DFT results

We ran DFT (r2SCAN) on Na8PbO6 [R-3, #148] and found that its distance to the convex hull is 26 meV/atom, its cohesive energy (E_coh) is 3.29 eV/atom, its density is 4.09 g/cm3 and its formation energy with SOC is -1.376 eV/atom.